## Ta2K3AsS11(010) surface (space group Cc, monoclinic), outermost layer a half-occupied layer of K, subsurface S, a half-occupied layer of K and S, from the bulk band edges
HSE06 results
surface electron affinity χ: 2.2 eV

## Sn2PtRuNb2(001) surface (space group I-42d, tetragonal), outermost layer Nb2Sn2, subsurface RuPt, from the bulk band edges
HSE06 results
surface electron affinity χ: 3.7 eV

## CuC4ONH7Cl (space group C2/m), (100) surface, ending in O (out of CuC2ONH2) over H (out of 3 H), C, CH2, 2 H (out of 3 H), CuC2NH2 (out of CuC2ONH2) and 2 Cl, from the bulk band edges
HSE06 results
surface electron affinity χ: 2.0 eV

## NiMgBaF6(10-11) surface (space group P-31c, trigonal), outermost layer F, subsurface Ni and F, from the bulk band edges
HSE06 results
surface electron affinity χ: 1.5 eV